rock-salt NpTe by DFT (PBEsol) → unit cell volume 227.3 Å³, number of formula units Z 4, volume per atom 28.41 Å³